Calculated properties

At the r2SCAN+rVV10 level, Mn2Se3 (C2/m) shows a maximum magnetic moment on an individual atom of 4.09 μ_B, a magnetic polarization J of 0.88 T, a modulus of the electron spin polarization P(EF) of 100 % and a ferromagnetic stabilization energy relative to the lowest competing magnetic order of 28 meV per magnetic atom. At the r2SCAN+rVV10 level, Sr2BiFeS5 (Pnma) shows a maximum magnetic moment on an individual atom of 3.42 μ_B, a magnetic polarization J of 0.00 T and a ferromagnetic stabilization energy relative to the lowest competing magnetic order of -28 meV per magnetic atom.